[LAK] rock-salt SrTe (Fm-3m): unit cell volume = 312.4 Å³, number of atoms in the cell = 8
[DFT-r2SCAN] CsCd2BO3BrCl (R3, #146): unit cell volume (hexagonal axes) = 755.0 Å³, number of atoms in the cell = 27
[DFT-r2SCAN] Ni3Cu3Sn2 (Pm, #6): unit cell volume (Z = 1) = 105.3 Å³
[DFT-r2SCAN] ordered PbS0.25Se0.25Te0.5 (Imm2, #44): unit cell volume (32 atoms) = 1019 Å³, volume per atom = 31.83 Å³
[DFT-PBEsol] GeSiO4 (F-43m, #216): unit cell volume = 454.5 Å³, number of formula units Z = 4, volume per atom = 18.94 Å³
[DFT-PBEsol] K2ZnO2 (I4/mmm): unit cell volume = 195.6 Å³, number of atoms in the cell = 10
[DFT-r2SCAN] PdAg2F (P4/mmm, #123): unit cell volume = 58.36 Å³, number of atoms in the cell = 4, volume per atom = 14.59 Å³
[DFT (LDA)] Sr2Cu3O5 (Cmmm): unit cell volume (20 atoms) = 252.1 Å³
[r2SCAN+U] CsVP2O7 (P2_1/c, #14): unit cell volume = 627.9 Å³, number of atoms in the cell = 44, volume per atom = 14.27 Å³
[HSE06+D3] Ga2B3N3Te2 (P3, #143): unit cell volume = 193.2 Å³, number of formula units Z = 1
[MACE-MPA-0 (machine-learned potential)] Co5Pt4Ni (P3m1): unit cell volume (Z = 1) = 133.0 Å³
[PET-MAD-S 1.6 (machine-learned potential)] MgIn2Se4 (I-4, #82): unit cell volume = 403.4 Å³, number of atoms in the cell = 14
[DFT-r2SCAN] Fe4ZnAl5 (P4/m): unit cell volume (Z = 1) = 128.0 Å³, volume per atom = 12.80 Å³
[AM05] BeGaB (F-43m, #216): unit cell volume (Z = 4) = 121.9 Å³, volume per atom = 10.16 Å³
[DFT-r2SCAN] Zr3AsN (Cmcm, #63): unit cell volume (Z = 4) = 334.0 Å³
[PET-OMat-S (machine-learned potential)] MnCrF6 (R-3): unit cell volume (hexagonal axes, Z = 3) = 312.2 Å³
[DFT (LDA)] Rb4WSeO6 (P3, #143): unit cell volume (Z = 1) = 256.0 Å³
[DFT-r2SCAN] Hg3Pb (Pm-3m, #221): unit cell volume (4 atoms) = 104.7 Å³
[DFT (LDA)] Bi2PCl (P3m1): unit cell volume = 318.6 Å³, number of formula units Z = 3
[DFT-PBEsol] rock-salt LiCl (Fm-3m): unit cell volume (Z = 4) = 129.8 Å³, volume per atom = 16.22 Å³
[MACE-MPA-0 (machine-learned potential)] CsScS2 (R-3m, #166): unit cell volume (hexagonal axes) = 315.2 Å³, number of formula units Z = 3
[DFT-r2SCAN] RbAlIn2I6 (R3, #146): unit cell volume (hexagonal axes, Z = 3) = 1341 Å³
[PET-OMAD-S (machine-learned potential)] MgSbTe2I (C2/m, #12): unit cell volume = 634.9 Å³, number of atoms in the cell = 20
[SevenNet-0 (machine-learned potential)] InGaAlP3 (P3m1): unit cell volume = 135.6 Å³, number of atoms in the cell = 6
[PET-OMat-S (machine-learned potential)] MgIn3 (Pm-3m, #221): unit cell volume = 101.1 Å³, number of formula units Z = 1
[SevenNet-0 (machine-learned potential)] La3Te2S (P-3m1, #164): unit cell volume (6 atoms) = 185.6 Å³
[DFT (LDA)] LiLaI4 (Pmc2_1, #26): unit cell volume = 429.0 Å³, number of atoms in the cell = 12
[HISS] hexagonal TiB2: unit cell volume = 24.87 Å³, number of atoms in the cell = 3
[DFT-r2SCAN] BaFeNiP2 (I-4m2): unit cell volume = 186.5 Å³, number of formula units Z = 2
[r2SCAN+U] Tl3MoBr5 (C2/m): unit cell volume = 1307 Å³, number of atoms in the cell = 36
[DFT-PBEsol] Ca2Zr3O8 (C2/m, #12): unit cell volume = 367.3 Å³, number of atoms in the cell = 26
[DFT-HSE06] Ti2S (P6_3/mmc, #194): unit cell volume = 94.25 Å³, number of atoms in the cell = 6